Computed values

## tetragonal terbium iridium cobalt silicide TbIrCoSi2 (space group P4/nmm)
DFT (PBE) results
volume of the unit cell: 160.6 Å³
number of atoms in the cell: 10

## K3H2Br3 (space group C2/m)
r2SCAN+rVV10 results
volume of the unit cell (16 atoms): 494.1 Å³

## orthorhombic AgMo(PO4)F2 (space group P212121)
r2SCAN+rVV10 results
volume of the unit cell (Z = 4): 452.5 Å³

## ZrGeTe3 (space group Pnma)
r2SCAN+rVV10 results
volume of the unit cell: 635.8 Å³
number of formula units Z: 4

## CuInO3 (space group R3m)
CHGNet 0.3.0 (machine-learned potential) results
volume of the unit cell (hexagonal axes): 175.9 Å³
number of atoms in the cell: 15

## monoclinic Tl5Br4I (space group C2/m)
MACE-MPA-0 (machine-learned potential) results
volume of the unit cell (20 atoms): 802.4 Å³

## LiMoOsAl (space group F-43m)
DFT (r2SCAN) results
volume of the unit cell: 220.2 Å³
number of atoms in the cell: 16
volume per atom: 13.76 Å³

## hexagonal neodymium nitride NdN (space group P63mc)
DFT (LDA) results
volume of the unit cell (Z = 2): 76.44 Å³
volume per atom: 19.11 Å³

## orthorhombic rubidium gold neptunium selenide RbAuNpSe3 (space group Cmcm)
r2SCAN+rVV10 results
volume of the unit cell (Z = 4): 668.2 Å³
volume per atom: 27.84 Å³

## SrLaAuSi3 (space group Fmmm)
DFT (r2SCAN) results
volume of the unit cell (48 atoms): 1098 Å³
volume per atom: 22.87 Å³

## tetragonal BaRu2Sb2S (space group P4/mmm)
PET-OMat-S (machine-learned potential) results
volume of the unit cell (6 atoms): 140.6 Å³

## Na2CuCl4 (space group C2/m)
DFT (r2SCAN) results
volume of the unit cell (14 atoms): 332.8 Å³